Simulation summary

- Ga$_{5}$N$_{3}$As$_{2}$ (C2): v2-sregTM calculated band gap 0.78 eV
- NiCr$_{2}$TiSe$_{6}$ (R3): PBEsol+DMFT calculated band gap 0.00 eV
- Tl$_{3}$GeTe$_{3}$ (P$\bar{1}$): HSE06 calculated band gap 1.02 eV
- CaTiF6 (Fm-3m): HSE06 calculated band gap 7.06 eV